Formula  Symmetry  Case  Theory  Remark  Magnetic moment [μB per atom]
Ir6Mg2B  Fm-3m, #225  -  r2SCAN  -  0.00
TeSe3  P3_121, #152  -  r2SCAN  -  0.00
CuMg2GaS4  I-42m  -  r²SCAN+rVV10  -  0.00
Fe2Co  P-1  -  r2SCAN  -  2.42
FeK2Se2  Ibam, #72  -  LDA  -  0.80
Cu2Zn3O4  Cc  -  r2SCAN  -  0.00
Sc3Te2Se  R-3m, #166  -  r2SCAN  the magnetic order is undecided  0.06
BaGeSe2  P1, #1  -  r²SCAN+rVV10  -  0.00
Ga4Mn2Hf  I4/mmm, #139  -  r2SCAN  -  0.00
Ba2Er2O5  C2/m  +2.25% biaxial strain in the (010) plane  mBEEF  -  0.67
CoCr2C(100) surface  Pnma, #62  7.7 Å thick  PBEsol  -  0.27
Zr2Y2O7  Cm, #8  -  r2SCAN  -  0.00
Cu4EuP3  P4/mmm, #123  -  LDA+U  -  0.86
CoTlCl3  P6_3/mmc, #194  ferromagnetic alignment  AM05  -  0.60
UOS(100) surface  P4/nmm, #129  9.4 Å thick  PBEsol  -  0.63
Ruddlesden-Popper MoSr2O4  -  -  HSE06  -  0.00